Simulation summary

tetragonal ZrPt12 (I4/mmm, tetragonal); r²SCAN; unit cell volume (26 atoms): 434.2 Å³
monoclinic CoNi3Ge2Si2 (Pm, monoclinic); PBEsol; unit cell volume: 98.78 Å³; number of formula units Z: 1